ScHBrCl (P6$_{3}$mc) was studied in r²SCAN+rVV10, where its V$_{zz}$(Cl) equals 1.18 ×10²¹ V/m², its electric field gradient asymmetry η at the chlorine nucleus equals 0.00, its Cl quadrupolar coupling magnitude equals 2.33 MHz and its position of the highest-frequency peak in the chlorine NQR spectrum equals 1.16 MHz. Ba$_{3}$CoO$_{6}$ (C2/m) was studied in PBEsol, where its D(E) averaged from about 0.2 eV below to about 0.2 eV above E$_{F}$ equals 0.614 states/eV per atom and its spin polarisation of the electronic states near the Fermi level equals -98.13 %. MoNiCu (P$\bar{6}$m2) was studied in LDA (remark: doubtful: it includes the strain energy of another functional's geometry), where its formation energy equals 0.0 eV atom⁻¹. Within r²SCAN+rVV10, GeIrTe$_{4}$ (C2/m) is found to have a Re(ε) at 633 nm of 0.90 and an imaginary dielectric function ε$_{2}$(633 nm) of 24.